First-principles data

Calculations on SrCo$_4$Al$_8$ [I4/mmm, #139] with r²SCAN yield a worst-axis ρ$_{0λ}$ of 18.6 ×10⁻¹⁶ Ω m² and a spin polarisation of the current of 41 %.
Calculations on TiNiIn5 [P4/mmm] with r²SCAN yield a worst-axis ρ$_{0λ}$ of 45.9 ×10⁻¹⁶ Ω m².
Calculations on ThRu$_2$SiC [Cmcm, #63] with r²SCAN yield a worst-axis ρ$_{0λ}$ of 33.2 ×10⁻¹⁶ Ω m².
With r²SCAN, we obtain for LaCuZnSi2 [I-4m2] a worst-axis ρ$_{0λ}$ of 28.9 ×10⁻¹⁶ Ω m².